DFT results

## Zn₄CuAs₃ in No. 187
PBEsol results
cell volume V: 139.9 Å³
number of formula units Z: 1